First-principles data

Formula, Space group, Functional, Remark, Result
CuAu-type BiNa, -, vdW-DF-cx, -, total spin moment per formula unit 0.00 μB
Ga4Mn2Y, "I4/mmm, no. 139", r2SCAN, other calculations of this phase find no net moment, net magnetic moment 6.19 μB/formula unit
CsGaS3, P21/c, r2SCAN, -, magnetic moment 0.00 μB/formula unit
Co3Fe, "Cmmm, no. 65", PBE, another spin order may be lower, net moment 7.34 μB/formula unit
Cu2Se3SiTeZn, "Cm, no. 8", r2SCAN, -, total spin moment 0.00 μB/formula unit
Ag2CuNi9, "C2/m, no. 12", LDA, another spin order may be lower, total magnetic moment 5.02 μB/formula unit
hexavanadium tridecaoxide, "C2/m, no. 12", r2SCAN+U+rVV10, the magnetic order is undecided, total magnetic moment 4.00 μB/formula unit
Be13Sr, "Fm-3c, no. 226", r2SCAN, -, total magnetic moment per formula unit 0.00 Bohr magnetons
BaNpO4(OH)·H2O, "P-1, no. 2", r2SCAN+rVV10, -, magnetic moment 0.00 μB per formula unit
CuGa8Sc2, "P4/mmm, no. 123", BEEF-vdW, -, magnetic moment 0.00 μB per formula unit
CuNi2, "P-3m1, no. 164", mBEEF, -, total magnetic moment per formula unit 1.35 Bohr magnetons
Co2Ge2Nd, "I4/mmm, no. 139", PBEsol, not the ground state, magnetic moment 3.52 μB/formula unit